Computed values

Q: What does r²SCAN give for Co2AuTe4 (space group Fd-3m, No. 227)?
A: The minimum cobalt–tellurium bond distance d_min is 2.56 Å and the minimum gold–tellurium bond distance d_min is 2.67 Å.

Q: What does r²SCAN+rVV10 give for RbLiNbBr6 (space group P-31c, No. 163)?
A: The me* in the ab plane is 11 m₀ and the effective mass of electrons along the crystallographic c axis is 23 m₀.